| formula | space group | functional | magnetic anisotropy energy [meV per magnetic atom] |
|---|---|---|---|
| FeTa₄Ge | P4/mcc | r2SCAN+SOC | -1.8 |
| Ir₆RhNi | P4/mmm | r2SCAN+SOC | -0.40 |